{"compound": "WMo3S8", "space_group": "R3m", "system": "temperature: 300", "method": "Boltzmann equation in r2SCAN+rVV10", "remark": "relaxed again to a volume 9% larger than its try's", "mean relative phonon linewidth at 300 K (dispersion-corrected r2SCAN) [%]": 0.2, "r2SCAN BTE coherent share of κ_lat at 300 K [%]": 0.31}